Calculated properties

When Ba7Ru4O15Cl2 (R-3m) is calculated with r²SCAN, the reflectance (450 nm) is 16 %, the reflectance (550 nm) is 14 %, the reflectance (633 nm) is 11 % and the reflectance (650 nm) is 11 %.

When Ni3AlSi (C2/m) is calculated with r²SCAN, the reflectance (450 nm) is 44 %, the reflectance (550 nm) is 44 %, the reflectance (633 nm) is 53 % and the reflectance (650 nm) is 54 %.

When La2YMg3 (P4/mmm) is calculated with r²SCAN, the reflectance (450 nm) is 58 %, the reflectance (550 nm) is 57 %, the reflectance (633 nm) is 63 % and the reflectance (650 nm) is 63 %.

When Y4SnTe3 (I4/mmm) is calculated with r2SCAN+rVV10, the reflectance (450 nm) is 31 %, the reflectance (550 nm) is 34 %, the reflectance (633 nm) is 33 % and the reflectance (650 nm) is 33 %.

When B2 GdZn is calculated with r²SCAN, the reflectance (450 nm) is 51 %, the reflectance (550 nm) is 57 %, the reflectance (633 nm) is 53 % and the reflectance (650 nm) is 53 %.

When YIrAl4Si2 (P4/mmm) is calculated with r²SCAN, the reflectance (450 nm) is 49 %, the reflectance (550 nm) is 55 %, the reflectance (633 nm) is 57 % and the reflectance (650 nm) is 57 %.

We ran r²SCAN on VRh2Cu (P4/mmm) and found that its reflectance (450 nm) is 68 %, its reflectance (550 nm) is 70 %, its reflectance (633 nm) is 69 % and its reflectance (650 nm) is 69 %.

When NiAlON (P4/nmm) is calculated with r²SCAN, the reflectance (450 nm) is 31 %, the reflectance (550 nm) is 37 %, the reflectance (633 nm) is 32 % and the reflectance (650 nm) is 30 %.

When Fe6IrSi (P4/mmm) is calculated with r²SCAN, the reflectance (450 nm) is 54 %, the reflectance (550 nm) is 58 %, the reflectance (633 nm) is 62 % and the reflectance (650 nm) is 62 %.

We ran r²SCAN on CuAl (P4/mmm) and found that its reflectance (450 nm) is 75 %, its reflectance (550 nm) is 75 %, its reflectance (633 nm) is 76 % and its reflectance (650 nm) is 76 %.

We ran r²SCAN on Ni5AgGa4 (P4/mmm) and found that its reflectance (450 nm) is 44 %, its reflectance (550 nm) is 47 %, its reflectance (633 nm) is 57 % and its reflectance (650 nm) is 58 %.

When Ca2Pd4P3 (I-4m2) is calculated with r²SCAN, the reflectance (450 nm) is 38 %, the reflectance (550 nm) is 43 %, the reflectance (633 nm) is 50 % and the reflectance (650 nm) is 50 %.

When ordered CaAg2In0.5Al1.5 (P-4m2) is calculated with r²SCAN, the reflectance (450 nm) is 63 %, the reflectance (550 nm) is 75 %, the reflectance (633 nm) is 72 % and the reflectance (650 nm) is 71 %.

We ran r²SCAN on Ti2Nb3Al3 (Pmmm) and found that its reflectance (450 nm) is 53 %, its reflectance (550 nm) is 54 %, its reflectance (633 nm) is 57 % and its reflectance (650 nm) is 59 %.

When Ta5Al (Cmmm) is calculated with r²SCAN, the reflectance (450 nm) is 53 %, the reflectance (550 nm) is 58 %, the reflectance (633 nm) is 60 % and the reflectance (650 nm) is 60 %.

We ran r²SCAN on KYB12 (Fm-3m) and found that its reflectance (450 nm) is 33 %, its reflectance (550 nm) is 35 %, its reflectance (633 nm) is 31 % and its reflectance (650 nm) is 30 %.